First-principles data

Crystal  Symmetry  Functional  Remark  Result
monoclinic C8H8CuN2O6  P2_1/c, monoclinic  r2SCAN+rVV10  -  net moment 1.0 μB/formula unit
FePtNi6  Pmm2  LDA  another spin order may be lower  total magnetic moment 6.78 μB per formula unit
Cr3C2N  P-62m  r2SCAN  -  magnetic moment 0.00 μB per formula unit
monoclinic Co2HgO3  Cm, monoclinic  PBE  another spin order may be lower  total magnetic moment per formula unit 5.94 μB
ScFeSi  P-62m  r2SCAN+SOC  other calculations of this phase find no net moment  M_tot 1.74 μB per formula unit
ThCr2Si2-type TlCo2S2  -  PBEsol  other calculations of this phase find no net moment  magnetic moment per formula unit 1.84 μB
tetragonal Sn3Mn4Ca4Ge  I4mm, tetragonal  PBEsol  not the ground state  net moment per formula unit 13.89 μB
rhombohedral AcB2C  R-3m, rhombohedral  r2SCAN  -  magnetic moment 0.00 μB/formula unit
cubic Mn3B7O13Cl  -  r2SCAN+U  -  net magnetic moment 0.00 μB per formula unit
Ag2CuSbSe4  I-42m  HSE06  -  M_tot 0.00 μB per formula unit
rhombohedral SnFe8  R-3, rhombohedral  r2SCAN  -  magnetic moment 20.87 μB per formula unit
TaMo2C3  P-62m  r2SCAN  -  net magnetic moment 0.00 μB/formula unit
Zr2OSe3  P4/nmm  r2SCAN+rVV10  -  magnetic moment 0.00 μB per formula unit
ScWP2  P63mc  r2SCAN+rVV10  -  magnetic moment 0.00 μB per formula unit
K3NbTe4  Pnma  r2SCAN+rVV10  -  magnetic moment 0.00 μB/formula unit
orthorhombic PbMn4Ba2Ge3  Amm2, orthorhombic  PBEsol  another spin order may be lower  net magnetic moment 8.06 μB per formula unit